Computed values

1. a-B₃₆W₆₄: DFT (r2SCAN) (remark: a learned potential made the glass; this method failed its lab check) overall thermal conductivity λ at room temperature 4.94 W/m-K, κ_e at room temperature 4.42 W/m-K, κ_L(300 K) 0.52 W/m-K